[r²SCAN] PdSe2F in C2221, +3% uniaxial strain along [100], other dimensions held: average nearest-neighbor distance ⟨d_NN⟩ = 2.230 Å, minimum distance from Se to its nearest neighbors = 2.265 Å, longest Se–neighbour distance in the first coordination sphere = 2.833 Å
[HSE06+D3] SnPt2Se6 in P-31m, #162, two-dimensional structure, 1 ML: average nearest-neighbor distance ⟨d_NN⟩ = 2.519 Å, distance between the outermost atomic planes = 2.792 Å, a-axis length = 6.427 Å